At the PBEsol level, BaAgO₂ (#123) shows a smallest principal value of the phonon-limited resistivity tensor at 300 K of 12.28 μΩ·cm, a maximum-to-minimum directional resistivity ratio of 97.37, a Ziman resistivity ρe-ph at T = 77 K of 1.03 μΩ·cm, a temperature coefficient of the phonon-limited resistivity at 300 K of 0.457 % per K, a Drude relaxation time at 300 K of 14.6 fs and a ħω_p (PBEsol) of 4.27 eV.